Li2CdGeSe4 (Pmn21) | r2SCAN+rVV10 | unit cell volume: 389.3 Å³ | number of atoms in the cell: 16
Sc5SiS4 (I4/m) | PBEsol | unit cell volume (20 atoms): 352.1 Å³
EuO (Fm-3m) | PBE | unit cell volume (8 atoms): 129.7 Å³ | volume per atom: 16.21 Å³
LaPdGaN (P4/nmm) | optB88-vdW | unit cell volume: 144.4 Å³ | number of atoms in the cell: 8
Co3RhCu4Al8 (Imm2) | PBEsol | unit cell volume (Z = 2): 396.8 Å³ | volume per atom: 12.40 Å³
HfWCSi (R3m) | PET-OMAD-S (machine-learned potential) | unit cell volume (hexagonal axes, Z = 3): 167.8 Å³ | volume per atom: 13.98 Å³
CaNiO3 (Pm-3m) | AM05+U | unit cell volume (Z = 1): 50.74 Å³
BaYSb (I4/mmm) | PBEsol | unit cell volume: 412.6 Å³ | number of atoms in the cell: 12
Ti3VN4 (Pm-3m) | r²SCAN | unit cell volume: 75.12 Å³ | number of atoms in the cell: 8
Hg6S5Se (P3m1) | PBEsol | unit cell volume (12 atoms): 313.0 Å³
MoO3 (P63) | SG4 | unit cell volume: 97.50 Å³ | number of formula units Z: 2
AlB2-type MgB2 | r²SCAN | unit cell volume (3 atoms): 28.53 Å³ | volume per atom: 9.510 Å³